We ran r²SCAN on Hf4O in Fdd2, #43 and found that its elastic tensor component C44 is 81.3 GPa, its elastic tensor component C55 is 90.3 GPa and its elastic tensor component C66 is 91.3 GPa.
We ran r²SCAN on Cu2S3Sn in Imm2, #44 and found that its elastic tensor component C11 is 122 GPa, its elastic tensor component C12 is 38.2 GPa, its elastic tensor component C13 is 64.7 GPa, its elastic tensor component C22 is 126 GPa, its elastic tensor component C23 is 60.0 GPa and its elastic tensor component C33 is 97.6 GPa.
We ran r²SCAN on GeLa2Pd in P2_1/m, #11 and found that its elastic tensor component C46 is 0.8 GPa.
When Ir2NbSb2Sc in Pmn2_1, #31 is calculated with r²SCAN, the elastic tensor component C44 is 78.8 GPa, the elastic tensor component C55 is 77.5 GPa and the elastic tensor component C66 is 66.5 GPa.
When Al5CaCu2 in Immm, #71 is calculated with r²SCAN, the elastic tensor component C44 is 59.8 GPa, the elastic tensor component C55 is 54.5 GPa and the elastic tensor component C66 is 69.9 GPa.
We ran r²SCAN+rVV10 and PBEsol+U on AgInMnTe3 in Cm, #8 and found that its elastic tensor component C44 is 15.5 GPa, its elastic tensor component C55 is 13.3 GPa, its elastic tensor component C66 is 9.2 GPa, its elastic tensor component C15 is -0.9 GPa, its elastic tensor component C25 is -3.9 GPa and its elastic tensor component C35 is 6.1 GPa.
When Zr4Rh3Pd in Pm is calculated with r²SCAN, the elastic tensor component C46 is 0.7 GPa.
We ran r²SCAN on GaLa2Sn in Amm2, #38 and found that its elastic tensor component C44 is 28.2 GPa, its elastic tensor component C55 is 26.3 GPa and its elastic tensor component C66 is 60.8 GPa.
When Na4SnO3 in Cc is calculated with r²SCAN, the elastic tensor component C11 is 77.8 GPa, the elastic tensor component C12 is 25.1 GPa, the elastic tensor component C13 is 24.8 GPa, the elastic tensor component C22 is 51.5 GPa, the elastic tensor component C23 is 26.0 GPa and the elastic tensor component C33 is 83.2 GPa.
We ran r²SCAN on AgCd2GaS4 in Pmn21 and found that its elastic tensor component C11 is 87.8 GPa, its elastic tensor component C12 is 52.0 GPa, its elastic tensor component C13 is 45.6 GPa, its elastic tensor component C22 is 87.5 GPa, its elastic tensor component C23 is 45.8 GPa and its elastic tensor component C33 is 103 GPa.
When Fe3N8Sr8 in C2/m, #12 is calculated with r²SCAN, the elastic tensor component C44 is 35.7 GPa, the elastic tensor component C55 is 32.5 GPa, the elastic tensor component C66 is 34.8 GPa, the elastic tensor component C15 is 6.1 GPa, the elastic tensor component C25 is -2.2 GPa and the elastic tensor component C35 is 2.4 GPa.
We ran r²SCAN+rVV10 on C26H20N2O2S4 in P-1, #2 and found that its elastic tensor component C24 is -0.6 GPa, its elastic tensor component C25 is -2.6 GPa, its elastic tensor component C26 is 2.7 GPa, its elastic tensor component C34 is 0.4 GPa, its elastic tensor component C35 is 1.9 GPa and its elastic tensor component C36 is 0.4 GPa.
We ran r²SCAN on Au5Sr7 in C2/m, #12 and found that its elastic tensor component C46 is -0.3 GPa.
When Co2Ni8Rh in C2/m, #12 is calculated with r²SCAN, the elastic tensor component C44 is 158 GPa, the elastic tensor component C55 is 80.7 GPa, the elastic tensor component C66 is 153 GPa, the elastic tensor component C15 is -20.1 GPa, the elastic tensor component C25 is -12.8 GPa and the elastic tensor component C35 is 29.4 GPa.
When WFe3Si2 in P4/mmm is calculated with r²SCAN, the elastic tensor component C11 is 416 GPa, the elastic tensor component C12 is 76.9 GPa, the elastic tensor component C13 is 159 GPa, the elastic tensor component C33 is 424 GPa, the elastic tensor component C44 is 168 GPa and the elastic tensor component C66 is 130 GPa.
We ran r²SCAN+rVV10 on Cu2GeSeTe2 in Imm2, #44 and found that its elastic tensor component C44 is 36.1 GPa, its elastic tensor component C55 is 36.1 GPa and its elastic tensor component C66 is 18.6 GPa.
When MnO8P2Pb in C2/m, #12 is calculated with r²SCAN+U, the elastic tensor component C11 is 132 GPa, the elastic tensor component C12 is 63.4 GPa, the elastic tensor component C13 is 32.9 GPa, the elastic tensor component C22 is 256 GPa, the elastic tensor component C23 is 68.1 GPa and the elastic tensor component C33 is 137 GPa.
We ran r²SCAN on SmPd2As2 in I4/mmm and found that its elastic tensor component C11 is 156 GPa, its elastic tensor component C12 is 82.8 GPa, its elastic tensor component C13 is 105 GPa, its elastic tensor component C33 is 162 GPa, its elastic tensor component C44 is 41.9 GPa and its elastic tensor component C66 is 30.6 GPa.
When Mg3NiSc4 in P4/mmm, #123 is calculated with r²SCAN, the elastic tensor component C11 is 109 GPa, the elastic tensor component C12 is 25.4 GPa, the elastic tensor component C13 is 49.4 GPa, the elastic tensor component C33 is 66.1 GPa, the elastic tensor component C44 is 51.2 GPa and the elastic tensor component C66 is 21.4 GPa.
When RhPt12In3 in P4/mmm is calculated with r²SCAN, the elastic tensor component C11 is 293 GPa, the elastic tensor component C12 is 192 GPa, the elastic tensor component C13 is 196 GPa, the elastic tensor component C33 is 295 GPa, the elastic tensor component C44 is 80.4 GPa and the elastic tensor component C66 is 80.9 GPa.
We ran r²SCAN on BiOF in Pbcm and found that its elastic tensor component C44 is 43.7 GPa, its elastic tensor component C55 is 15.5 GPa and its elastic tensor component C66 is 22.0 GPa.
We ran r²SCAN on ordered Ba0.5Sr0.5In in Pmm2, #25 and found that its elastic tensor component C44 is 8.0 GPa, its elastic tensor component C55 is 11.8 GPa and its elastic tensor component C66 is 30.1 GPa.
We ran r²SCAN on B2Cd2O5 in P-1, #2 and found that its elastic tensor component C45 is -11.7 GPa, its elastic tensor component C46 is 8.2 GPa and its elastic tensor component C56 is -5.5 GPa.
We ran r²SCAN+rVV10 on PtRb2Te2 in Immm, #71 and found that its elastic tensor component C44 is 14.6 GPa, its elastic tensor component C55 is 1.5 GPa and its elastic tensor component C66 is 20.0 GPa.
When Al2La8Ni in C2/m, #12 is calculated with r²SCAN, the elastic tensor component C11 is 58.4 GPa, the elastic tensor component C12 is 28.5 GPa, the elastic tensor component C13 is 30.5 GPa, the elastic tensor component C22 is 68.9 GPa, the elastic tensor component C23 is 30.6 GPa and the elastic tensor component C33 is 70.8 GPa.
When CrMnSe4V in Cm, #8 is calculated with r²SCAN, the elastic tensor component C46 is 1.8 GPa.
We ran r²SCAN on In5Mg6Zn in P2/m, #10 and found that its elastic tensor component C11 is 72.9 GPa, its elastic tensor component C12 is 34.2 GPa, its elastic tensor component C13 is 40.2 GPa, its elastic tensor component C22 is 79.2 GPa, its elastic tensor component C23 is 32.4 GPa and its elastic tensor component C33 is 73.6 GPa.
We ran r²SCAN on Ca2Ni3IrAs4 in P-4m2 and found that its elastic tensor component C11 is 161 GPa, its elastic tensor component C12 is 83.4 GPa, its elastic tensor component C13 is 93.3 GPa, its elastic tensor component C33 is 199 GPa, its elastic tensor component C44 is 52.3 GPa and its elastic tensor component C66 is 35.0 GPa.
When Cu8Mg3Sc in R3m, #160 is calculated with r²SCAN, the elastic tensor component C11 is 168 GPa, the elastic tensor component C12 is 82.5 GPa, the elastic tensor component C13 is 72.8 GPa, the elastic tensor component C33 is 177 GPa, the elastic tensor component C44 is 38.5 GPa and the elastic tensor component C14 is -13.1 GPa.
When PdSrZn in P6_3/mmc, #194 is calculated with r²SCAN, the elastic tensor component C11 is 98.2 GPa, the elastic tensor component C12 is 61.7 GPa, the elastic tensor component C13 is 36.2 GPa, the elastic tensor component C33 is 56.7 GPa and the elastic tensor component C44 is 25.2 GPa.
We ran r²SCAN on CaCu2Ge in P6_3/mmc, #194 and found that its elastic tensor component C11 is 177 GPa, its elastic tensor component C12 is 63.1 GPa, its elastic tensor component C13 is 17.6 GPa, its elastic tensor component C33 is 95.4 GPa and its elastic tensor component C44 is 20.4 GPa.
We ran r²SCAN on PtRuV2 in Cmmm, #65 and found that its elastic tensor component C11 is 399 GPa, its elastic tensor component C12 is 188 GPa, its elastic tensor component C13 is 183 GPa, its elastic tensor component C22 is 335 GPa, its elastic tensor component C23 is 190 GPa and its elastic tensor component C33 is 349 GPa.